DFT results

According to PBEsol+DMFT, GaMn2Ta (No. 123) has an electronic heat capacity coefficient γ of 39.492 mJ/(mol K²).
At the PBEsol+DMFT level, TiSrH4 (No. 166) (under 4 GPa pressure) shows an electronic heat capacity coefficient γ of 7.206 mJ/(mol K²).
According to PBEsol+DMFT, the (001) surface of IrRh2 (I41/amd) (5.7 Å film) has an electronic heat capacity coefficient γ of 10.854 mJ/(mol K²).
At the PBEsol+DMFT level, CoPt4Cd (P4/mmm) shows an electronic heat capacity coefficient γ of 86.04 mJ/(mol K²).
According to PBEsol+DMFT, Pt3Rh (Pm-3m) has an electronic heat capacity coefficient γ of 20.584 mJ/(mol K²).
According to PBEsol+DMFT, NaRuS2 (P-3m1) has an electronic heat capacity coefficient γ of 17.288 mJ/(mol K²).
According to PBEsol+DMFT, BaMnP (P4/nmm) has an electronic heat capacity coefficient γ of 31.53 mJ/(mol K²).
According to PBEsol+DMFT, PdHf5 (No. 10) has an electronic heat capacity coefficient γ of 17.202 mJ/(mol K²).
At the PBEsol+DMFT level, Ti2N (dititanium nitride) (No. 164) (with the lattice vectors of Hf2N) shows an electronic heat capacity coefficient γ of 8.196 mJ/(mol K²).
At the PBEsol+DMFT level, AlCuPdIr (No. 216) shows an electronic heat capacity coefficient γ of 3.280 mJ/(mol K²).
According to PBEsol+DMFT, CoRh3 (No. 221) (uniaxial strain ∥ [110]: +1.5%) has an electronic heat capacity coefficient γ of 26.472 mJ/(mol K²).
According to PBEsol+DMFT, orthorhombic dimolybdenum carbide (Mo2C) has an electronic heat capacity coefficient γ of 4.149 mJ/(mol K²). When it is measured, the Sommerfeld coefficient is 3.41 mJ/(mol K²) for MoC0.5 (α-Mo2C, orthorhombic, carbon ordered, low-temperature heat capacity).
At the PBEsol+DMFT level, In4Ni2Mg (No. 166) shows an electronic heat capacity coefficient γ of 8.624 mJ/(mol K²).
According to PBEsol+DMFT, CrTiHf3N4 (No. 8) has an electronic heat capacity coefficient γ of 19.197 mJ/(mol K²).
At the PBEsol+DMFT level, CuTi2ZrN (No. 123) shows an electronic heat capacity coefficient γ of 11.910 mJ/(mol K²).
According to PBEsol+DMFT, WC-type vanadium carbide (VC) has an electronic heat capacity coefficient γ of 7.372 mJ/(mol K²). Experimentally, VC (Fm-3m) has a Sommerfeld coefficient of 3.14 mJ/(mol K²) (nearly stoichiometric composition).
At the PBEsol+DMFT level, Rh2MgCaN2 (No. 123) shows an electronic heat capacity coefficient γ of 7.896 mJ/(mol K²).
According to PBEsol+DMFT, Au4Ti (No. 87) has an electronic heat capacity coefficient γ of 8.220 mJ/(mol K²).
At the PBEsol+DMFT level, CrV8 (No. 139) shows an electronic heat capacity coefficient γ of 40.833 mJ/(mol K²).
At the PBEsol+DMFT level, the (100) surface of VGe2 (I4/mmm) (4.9 Å film) shows an electronic heat capacity coefficient γ of 7.704 mJ/(mol K²).
At the PBEsol+DMFT level, Ni6PtMo (No. 69) shows an electronic heat capacity coefficient γ of 24.568 mJ/(mol K²).
According to PBEsol+DMFT, the (10-10) surface plane of RuCrMo2N4 (No. 164) (thickness t = 7.3 Å) has an electronic heat capacity coefficient γ of 41.928 mJ/(mol K²).
At the PBEsol+DMFT level, V3W5 (Im-3m) shows an electronic heat capacity coefficient γ of 11.352 mJ/(mol K²).
At the PBEsol+DMFT level, V2CSb (No. 194) (+4.5% (0001) biaxial strain, out-of-plane dimension fixed) shows an electronic heat capacity coefficient γ of 11.948 mJ/(mol K²).
According to PBEsol+DMFT, NiRu3Sc2 (No. 166) has an electronic heat capacity coefficient γ of 9.228 mJ/(mol K²).
At the PBEsol+DMFT level, NbCo2Sb (Fm-3m) shows an electronic heat capacity coefficient γ of 21.492 mJ/(mol K²).
At the PBEsol+DMFT level, Ni3CoRu4 (No. 44) (under 20 GPa pressure) shows an electronic heat capacity coefficient γ of 32.912 mJ/(mol K²).
According to PBEsol+DMFT, Ga2Ir2Fe2TaZr (No. 115) has an electronic heat capacity coefficient γ of 23.544 mJ/(mol K²).
According to PBEsol+DMFT, the (001) surface of NbO2 (P21/c) (7.6 Å film) has an electronic heat capacity coefficient γ of 5.352 mJ/(mol K²).
At the PBEsol+DMFT level, Pd2Se3 (No. 166) (under 3 GPa pressure) shows an electronic heat capacity coefficient γ of 6.260 mJ/(mol K²).
According to PBEsol+DMFT, CuTi2 (No. 69) has an electronic heat capacity coefficient γ of 3.888 mJ/(mol K²).
At the PBEsol+DMFT level, Pt3Co3MoTi (No. 115) shows an electronic heat capacity coefficient γ of 58.496 mJ/(mol K²).